DFT results

| Compound | Symmetry | System | Method | Remark | Computed band gap [eV] |
|---|---|---|---|---|---|
| MoWGe2Si2 | #12 | at 2.5 GPa | DFT (r2SCAN) | - | 0.0 |
| MoNi3Si5 | P3m1 | - | DFT (PBEsol) | - | 0.0 |
| Na3DyBi2S6 | #12 | - | hybrid DFT (HSE06) | 4f levels left out | 2.8 |
| Ac2ScMoO6 | P21/c | - | hybrid DFT (HSE06) | - | 2.8 |